First-principles data

Ni2FeGa (space group Fm-3m), (111) surface, ending in half a plane of Ga over Ni; r2SCAN meta-GGA; surface energy σ 2.0 J m⁻²
tetragonal Ag2Ba2NiO2Se2 (space group I4/mmm); r2SCAN meta-GGA; largest on-site spin moment (sphere-integrated) 1.54 μB
triclinic Cs4Ga2Se5 (space group P-1); r2SCAN+rVV10; elastic stiffness C24 0.6 GPa; elastic stiffness C25 -5.7 GPa; elastic stiffness C26 3.7 GPa; elastic stiffness C34 5.4 GPa; elastic stiffness C35 -2.5 GPa; elastic stiffness C36 3.1 GPa
tetragonal B4Ir4La (space group P42/n), (100) surface plane, top layer half a plane of La, then Ir; r2SCAN meta-GGA; vacuum work function 3.1 eV